Simulation summary

orthorhombic AlV5 (space group Cmmm) by HSE => unit cell volume 161.0 Å³, number of atoms in the cell 12
trigonal VInNAs (space group P3m1) by PET-OMat-S (machine-learned potential) => unit cell volume (Z = 1) 71.97 Å³
Ge2Sn2SeTe3 (space group P4mm) by r²SCAN => unit-cell volume 230.7 Å³, number of formula units Z 1
Ba3SrMg4 (space group Im-3m) by vdW-DF3-opt2 => cell volume V 621.4 Å³, number of formula units Z 2
o-Fe7C3 (space group Pnma) by BEEF-vdW => cell volume V (Z = 4) 368.0 Å³
rhombohedral BiCd2SbO6 (space group R3) by GGA-PBEsol => cell volume V (hexagonal axes) 409.0 Å³, number of formula units Z 3
tetragonal K4OBrI (space group I4mm) by GGA-PBEsol => unit-cell volume 454.4 Å³, number of atoms in the cell 14
orthorhombic Cu2CaBa2Si2 (space group Immm) by r²SCAN+rVV10 => unit cell volume (14 atoms) 372.4 Å³
beta-cristobalite SiO2 (space group I-42d) by BKS (force field) (remark: doubtful) => volume of the unit cell (12 atoms) 203.2 Å³
rhombohedral Si2CGe (space group R3m) by GGA-PBE => conventional cell volume (hexagonal axes, Z = 3) 184.3 Å³
tetragonal NpLi4O5 (space group I4/m) by GGA-PBEsol => unit cell volume 194.1 Å³, number of formula units Z 2
tetragonal NiRhLu2 (space group P4/mmm) by r²SCAN => unit cell volume 72.31 Å³, number of atoms in the cell 4